## monoclinic BiInS (C2/m, #12), neutral vacancy on the bismuth sublattice, Bi-rich limit
r2SCAN+rVV10 results
unrelaxed formation energy E_f: 2.05 eV
ΔM_tot: 1 μ_B

## CuCr2Te4 (Fd-3m), spins tetrahedral
DFT (LDA) results
largest on-site spin moment: 2.593 μ_B
relative energy (ferromagnetic start = 0): 83.98 meV per Cr atom
observed: CuCr2Te4 (spinel, Fd-3m): ordered moment 1.982 μB (for Cr, 298 K, B site)

## orthorhombic Mn3Te (Pmmn, #59), double counting: fixed, bands: r2scan, kelvin: 600
r2SCAN+DMFT at 600 K with a fixed double counting results
relative change in resistivity for a tenfold reduction in the assumed scattering rate: 0.00 %
paramagnetic PF (DMFT, 600 K): 0.1 μW/(cm K²)
paramagnetic DMFT electronic thermal conductivity at 600 K: 4.1 W/m-K

## cubic Au2In (Fd-3m, #227)
DFT-PBEsol results
bulk modulus K: 112 GPa